Cl5KMg2 (Cmcm, no. 63) by r2SCAN => Vzz at the K nucleus -1.63 ×10²¹ V/m², EFG asymmetry (K) 0.30, magnitude of e²qQ/h at the K site 2.37 MHz, maximum potassium nuclear quadrupole resonance (NQR) frequency 1.20 MHz, Vzz at the Mg nucleus 1.14 ×10²¹ V/m², EFG asymmetry (Mg) 0.41